Q: What does r2SCAN+U give for Ba2HoO6U (space group I4/m, #87)?
A: The electron effective mass m* is 3.40 m₀.

Task: estimate the DFT (r2SCAN) result for RbNaHfF6 (space group P-31c).
Answer: electron effective mass m* 0.62 m₀